DFT results

1. Al3Pd2Sc3Si (P-62m): DFT-r2SCAN unit cell volume (Z = 1) 157.8 Å³, volume per atom 17.53 Å³
2. LuSbZr (P4/nmm): r2SCAN+rVV10 volume of the conventional unit cell (Z = 2) 144.7 Å³, volume per atom 24.12 Å³